DFT results

## Ag2CuPS4 (I-4)
DFT-r2SCAN results
highest linear electro-optical (Pockels) coefficient: 2.79 pm/V
max. electro-optic FOM (n³r): 56.3 pm/V
largest n³r divided by the dielectric constant along the field: 6.15 pm/V

## cubic Zn₄B₆O₁₂S (I-43m, cubic)
DFT-r2SCAN results
highest linear electro-optical (Pockels) coefficient: 0.50 pm/V
max. electro-optic FOM (n³r): 2.96 pm/V
largest n³r divided by the dielectric constant along the field: 0.40 pm/V
refr. index: 1.806

## rhombohedral Mg₃TeO₆ (R3, rhombohedral)
DFT-r2SCAN results
highest linear electro-optical (Pockels) coefficient: 0.84 pm/V
max. electro-optic FOM (n³r): 4.89 pm/V
largest n³r divided by the dielectric constant along the field: 0.54 pm/V

## orthorhombic Al₅As₂PSe₃ (Pmm2, orthorhombic)
DFT-r2SCAN results
highest linear electro-optical (Pockels) coefficient: 1.51 pm/V
max. electro-optic FOM (n³r): 25.3 pm/V
largest n³r divided by the dielectric constant along the field: 2.71 pm/V

## orthorhombic Bi₃AsS₆ (Cmc2₁, orthorhombic)
r2SCAN and r2SCAN+rVV10 results
highest linear electro-optical (Pockels) coefficient: 21.4 pm/V
max. electro-optic FOM (n³r): 926 pm/V
largest n³r divided by the dielectric constant along the field: 20.4 pm/V

## rhombohedral SrLaAsS (R3m, rhombohedral)
r2SCAN and r2SCAN+rVV10 results
highest linear electro-optical (Pockels) coefficient: 3.84 pm/V
max. electro-optic FOM (n³r): 67.7 pm/V
largest n³r divided by the dielectric constant along the field: 4.36 pm/V

## triclinic PtSi₃As₂ (P1, triclinic)
DFT-r2SCAN results
highest linear electro-optical (Pockels) coefficient: 3.16 pm/V
max. electro-optic FOM (n³r): 236 pm/V
largest n³r divided by the dielectric constant along the field: 12.1 pm/V

## triclinic PtSi₃P₂ (P1, triclinic)
DFT-r2SCAN results
highest linear electro-optical (Pockels) coefficient: 2.26 pm/V
max. electro-optic FOM (n³r): 137 pm/V
largest n³r divided by the dielectric constant along the field: 7.94 pm/V

## wurtz-stannite Li₂CdSnS₄
DFT-r2SCAN results
highest linear electro-optical (Pockels) coefficient: 2.27 pm/V
max. electro-optic FOM (n³r): 22.8 pm/V
largest n³r divided by the dielectric constant along the field: 2.92 pm/V